Calculated properties

Ga(010)/BaO-terminated cubic perovskite-type BaTiO3(001) stack by r2SCAN+rVV10 (remark: this method failed a lab check: a work of adhesion's change between two substrates) => interface separation energy 0.710 J/m2, metal–substrate work of adhesion W_a (not exceeding 2σ_metal) 0.712 J/m2, equilibrium wetting angle θ_eq 117 degrees
GeI2 in P3m1, no. 156 by r2SCAN+rVV10 => softest optical mode frequency at q = 0 (negative if unstable) 14.80 cm-1
La2Pd2Sn in P4/mbm, no. 127 by r2SCAN meta-GGA => CIELAB lightness 71, a* coordinate in CIELAB color space 5, b* coordinate in CIELAB colour space -1, C* value in CIELAB color space 5
C12H16O2 in P21/c by r2SCAN+rVV10 => nearest-neighbour bond length d(C–H) 1.09 angstrom, nearest-neighbour bond length d(C–O) 1.22 angstrom
Ta2Nb2AsN3 in Pmm2, no. 25, (001) in-plane biaxial strain of +0.8% by BEEF-vdW => calculated bandgap energy 0.15 eV
La3NPBi in P21/m by r2SCAN+SOC => calculated bandgap energy 0.00 eV
Bi4Co4Ga4O21 in P-3, no spin by r2SCAN+U+rVV10 => ρ 7.77 g/cm3
MgNi3F8 in R-3m, no. 166 by r2SCAN+U+rVV10 => formation energy from the elements -2.58 eV atom⁻¹
HP-Bi2O3 by DFT (PBEsol) => softest optical mode frequency at q = 0 (negative if unstable) 41.95 cm-1, mean electronic dielectric constant ε_∞ 7.755, direction-averaged n(0) 2.785, refractive index difference n_e − n_o 0.013; vs experiment: Bi2O3 (monoclinic, P21/c): refractive index 2.45 (at 589 nm, only one index listed)
Ti3Pt4Bi4 in I-42m, no. 121, (100) in-plane biaxial strain of -2% by r2SCAN meta-GGA => calculated smallest valence-to-conduction band gap at the same k-point 1.056 eV
Ba3In2P4 in C2/c, no. 15, phosphorus interstitial (P_i) by r2SCAN+rVV10 with HSE06 band edges => zero-phonon line for electron capture in charge state 0 1.10 eV, relaxation energy for electron capture in charge state 0 0.43 eV, mean phonon energy E_ph for capture of an electron by the 0 charge state 24 meV, lower bound on the electron–phonon coupling strength (Huang–Rhys S) for electron capture at defect charge 0 18.0, classical nonradiative multiphonon (NMP) barrier for electron capture in charge state 0 0.26 eV, emission maximum assuming radiative electron capture by a center of charge 0 0.67 eV
TaC(100) grown on Ca3BiN(100) by r2SCAN+rVV10 (remark: this method failed a lab check: work of separation) => work of separation per unit area 1.29 J/m2
Mg2HfTiN4 in P2/m, no. 10 by r2SCAN meta-GGA => ΔE_hull 30 meV atom⁻¹, cohesive energy 5.79 eV atom⁻¹, ρ 6.54 g/cm3, ΔE_f with SOC -1.592 eV atom⁻¹
LiAgAl2Te4 in I-4, no. 82 by DFT (PBEsol) => calculated smallest valence-to-conduction band gap at the same k-point 1.801 eV
chalcopyrite AgInTe2 by r2SCAN+rVV10 => energy cost of the most favourable interchange of two atoms of different species 0.84 eV
La4Bi2AsP in P2/m by r2SCAN+rVV10 => partial DOS of La 5d states at E_F per eV and La atom 0.083, partial DOS of La 4f states at E_F per eV and La atom 0.019, partial DOS of Bi 6s states at E_F per eV and Bi atom 0.00, partial DOS of Bi 6p states at E_F per eV and Bi atom 0.10, partial DOS of As 4s states at E_F per eV and As atom 0.00, partial DOS of As 4p states at E_F per eV and As atom 0.040
CsKSnO3 in Cmcm by r2SCAN meta-GGA => calculated E_g^dir (with SOC) 2.88 eV
Li2BeGeSe4 in I-4, on the lattice of Li2BeSiSe4 by r2SCAN meta-GGA => softest optical mode frequency at q = 0 (negative if unstable) 79.85 cm-1, mean electronic dielectric constant ε_∞ 5.526, direction-averaged n(0) 2.351, refractive index difference n_e − n_o 0.080
Mn2Fe3Sb(PO4)6 in R3, no. 146 by HSE06 hybrid DFT => calculated bandgap energy 3.51 eV
Al3CP3ON6 in P-6, no. 174 by r2SCAN meta-GGA => V/N 10.8 Å^3/atom
MgRhSn2 in Cmcm by r2SCAN meta-GGA => volume-normalised absorption cross-section of a small spherical particle in water over 400–700 nm 14 μm²/μm³, volume-normalised absorption cross-section of a small spherical particle in water over 700–1350 nm 5.0 μm²/μm³
ZrTa2C2 in Immm, no. 71 by r2SCAN meta-GGA => maximum zone-center phonon frequency without the nonanalytic correction 645 cm-1, lowest optical phonon frequency 152 cm-1, root-mean-square vibrational frequency 410 cm-1
Ca2LaGa6 in P6/mmm, no. 191 by r2SCAN meta-GGA => Im ε_inter at ħω = 0.5 eV 41, Im ε_inter at ħω = 0.75 eV 23, Im ε_inter at ħω = 1 eV 24, Im ε_inter at ħω = 1.25 eV 21, Im ε_inter at ħω = 1.5 eV 23, Im ε_inter at ħω = 2 eV 15
Ag2GaBS4 in I-4, no. 82 by r2SCAN meta-GGA => nearest-neighbour bond length d(B–S) 1.94 angstrom, nearest-neighbour bond length d(Ga–S) 2.29 angstrom, nearest-neighbour bond length d(Ag–S) 2.52 angstrom